Calculated properties

Compound  Symmetry  Theory  Unit cell volume (Z = 1) [Å³]  Volume per atom [Å³]
PdSeTe  P3m1  PET-MAD-S 1.6 (machine-learned potential)  68.16  22.72